First-principles data

Task: estimate the HSEsol result for CaGeN₂ (No. 122).
Answer: cell volume 205.1 Å³ and number of formula units Z 4

Q: What does MACE-MPA-0 (machine-learned potential) give for Sn₂Cd₃S₃Se₂ (No. 44)?
A: The volume of the unit cell is 616.3 Å³, the number of formula units Z is 2 and the volume per atom is 30.82 Å³.

Q: What does DFT-PBEsol give for Sc₆TeS₄ (No. 12)?
A: The conventional cell volume (Z = 2) is 423.8 Å³.

Task: estimate the r2SCANh result for Be₁₆Si₁₆As₃₁P (No. 5).
Answer: unit cell volume 2401 Å³ and number of atoms in the cell 128

Q: What does DFT-PBEsol give for BaPdGeSi₂ (No. 107)?
A: The unit-cell volume is 199.3 Å³, the number of atoms in the cell is 10 and the volume per atom is 19.93 Å³.

Task: estimate the rev-vdW-DF2 result for ZrSSe (No. 156).
Answer: volume of the unit cell (Z = 1) 71.81 Å³

Task: estimate the DFT (LDA) result for HgZn₂Te₃ (No. 44).
Answer: unit cell volume (12 atoms) 352.0 Å³

Q: What does DFT-PBEsol give for SnGe₂SiO₈ (No. 81)?
A: The volume of the unit cell (12 atoms) is 202.9 Å³.

Task: estimate the DFT-r2SCAN result for Mg₂Mn₃ScS₈ (No. 12).
Answer: cell volume 558.3 Å³ and number of atoms in the cell 28

Task: estimate the PET-OMat-S (machine-learned potential) result for magnesite (magnesium carbonate).
Answer: cell volume (hexagonal axes) 289.4 Å³, number of atoms in the cell 30 and volume per atom 9.648 Å³

Task: estimate the BEEF-vdW result for PdSe (P63/mmc).
Answer: unit-cell volume 77.08 Å³ and number of atoms in the cell 4

Q: What does rVV10 give for Cs₂NaGaCl₆ (No. 225)?
A: The unit cell volume is 1098 Å³ and the number of atoms in the cell is 40.

Task: estimate the GFN1-xTB (tight binding) result for Sn₂Ge₃Si₃ (No. 8).
Answer: conventional cell volume (32 atoms) 801.8 Å³ and volume per atom 25.05 Å³

Q: What does DFT-r2SCAN give for TcCoAl₄ (No. 180)?
A: The unit-cell volume is 242.5 Å³ and the number of formula units Z is 3.

Q: What does DFT-r2SCAN give for Cu₂GaBSe₂S₂ (No. 40)?
A: The unit cell volume is 571.2 Å³, the number of atoms in the cell is 32 and the volume per atom is 17.85 Å³.

Task: estimate the r2SCAN+rVV10 result for K2Tl3I7 (P2/m).
Answer: conventional cell volume 530.6 Å³, number of atoms in the cell 12 and volume per atom 44.22 Å³

Q: What does DFT-PBEsol give for FePd2Au (P4/mmm)?
A: The volume of the unit cell is 58.05 Å³, the number of formula units Z is 1 and the volume per atom is 14.51 Å³.

Task: estimate the DFT-PBEsol result for Ba₂NiP (No. 160).
Answer: cell volume V (hexagonal axes) 371.6 Å³ and number of formula units Z 3

Q: What does PBE+D3 give for ruthenium(IV) oxide (No. 136)?
A: The volume of the unit cell (6 atoms) is 62.94 Å³.

Task: estimate the PET-OMat-S (machine-learned potential) result for β-mercury sulfide (No. 216).
Answer: cell volume V 215.8 Å³ and number of atoms in the cell 8

Q: What does DFT-HSE06 give for Li₂HgSiTe₄ (No. 82)?
A: The unit cell volume is 494.9 Å³ and the number of atoms in the cell is 16.

Task: estimate the PET-OMat-S+D3(BJ) (machine-learned potential) result for BeZnTe₂ (No. 122).
Answer: conventional cell volume (Z = 4) 396.1 Å³ and volume per atom 24.76 Å³

Q: What does DFT-PBEsol give for hexagonal diamond silicon (No. 194)?
A: The volume of the conventional unit cell is 80.22 Å³ and the number of atoms in the cell is 4.

Q: What does DFT (LDA) give for Ag2CdGeS2Se2 (Fmm2)?
A: The unit-cell volume is 746.4 Å³ and the number of atoms in the cell is 32.

Q: What does MACE-MPA-0 (machine-learned potential) give for ScTiP (No. 129)?
A: The conventional cell volume (6 atoms) is 98.63 Å³.

Q: What does EAM (force field) give for TaTi₅ (No. 191)?
A: The unit-cell volume (Z = 1) is 108.5 Å³ and the volume per atom is 18.08 Å³.

Q: What does DFT-r2SCAN give for ZnGaON (Pmc21)?
A: The conventional cell volume (8 atoms) is 93.12 Å³.

Task: estimate the r2SCAN+rVV10 result for C16H17N3O4 (P-1).
Answer: conventional cell volume (Z = 2) 718.4 Å³ and volume per atom 8.980 Å³

Q: What does r2SCAN+rVV10 give for CaAuLiGe2 (I-4m2)?
A: The unit cell volume (Z = 2) is 190.4 Å³.

Task: estimate the PET-OMAD-S (machine-learned potential) result for BiNbTe₄ (No. 74).
Answer: conventional cell volume 775.9 Å³ and number of formula units Z 4

Task: estimate the DFT-r2SCAN result for InAl₄Sb₃As₂ (No. 119).
Answer: unit cell volume (20 atoms) 556.9 Å³

Task: estimate the DFT-r2SCAN result for MnFeAl₂ (No. 47).
Answer: unit-cell volume (Z = 1) 52.96 Å³